Computed values

formula & symmetry & system & method & result \\
\hline
C18H12O14Y2 & P-1 & - & r²SCAN+rVV10 & bulk modulus K 34 GPa \\
Ba2OSe & Pmn21 & O on Se's site & r²SCAN+rVV10 with HSE06 band edges & donor level (+1/0) below E$_{c}$ 2.52 eV \\
Sr2SnMoO6 & P21/c & - & DFT-r2SCAN & elastic stiffness C46 -9.2 GPa \\
Cu4AgZn2 & Immm & - & DFT-r2SCAN & ρλ along the worst axis 13.3 ×10⁻¹⁶ Ω m² \\
RuV$_{2}$ & P$\bar{3}$m1 & - & DFT-r2SCAN & bulk modulus K 254 GPa \\
KAgUS3 & Cmcm, No. 63 & - & r²SCAN+rVV10 & closest Ag–S contact distance 2.46 Å; closest U–S contact distance 2.75 Å; closest K–S contact distance 3.18 Å \\
Pd3Pt2 & I4/mmm & - & DFT-r2SCAN & imaginary dielectric function ε$_{2}$ (interband only) at 0.5 eV 86; imaginary dielectric function ε$_{2}$ (interband only) at 0.75 eV 59; imaginary dielectric function ε$_{2}$ (interband only) at 1 eV 45; imaginary dielectric function ε$_{2}$ (interband only) at 1.25 eV 37; imaginary dielectric function ε$_{2}$ (interband only) at 1.5 eV 31; imaginary dielectric function ε$_{2}$ (interband only) at 2 eV 19 \\
Lu6WO12 & R-3 & interstitial Lu & r²SCAN with HSE06 band edges & triple donor level (+3/+2) above E$_{v}$ 2.86 eV; triple donor level (+3/+2) below E$_{c}$ 1.46 eV \\